Calculated properties

Cs<sub>3</sub>TiF<sub>7</sub> in #127, electrons in the conduction band by HSE06+SOC (remark: The electrons are so heavy that they may hop rather than move in bands, which the calculation assumes) → thermoelectric power (TEP) at 300 K with doping of 1e+18 per cubic centimetre -825 μV/K, thermoelectric power (TEP) at 300 K with doping of 1e+19 per cubic centimetre -627 μV/K, thermoelectric power (TEP) at 300 K with doping of 1e+20 per cubic centimetre -428 μV/K, thermoelectric power (TEP) at 300 K with doping of 1e+21 per cubic centimetre -229 μV/K
CeNdH2Br4 in P-6m2 by r²SCAN+rVV10 shifted to the HSE06 gap (remark: 4f levels left out) → energy at which direct absorption first reaches 1 per micrometre 4.09 eV, calculated offset of the absorption onset above the band gap 0.03 eV, energy at which direct absorption first reaches 10 per micrometre 6.78 eV, α<sub>dir</sub>(589 nm) 0.00 per μm, ideal solar conversion efficiency of a 0.5 micron thick PV cell without phonon-assisted absorption 0.0 %